Computed values

compound  space group  method  net moment [μB/formula unit]
orthorhombic Cs2Ce2S5  Cmce  r2SCAN+rVV10  0.00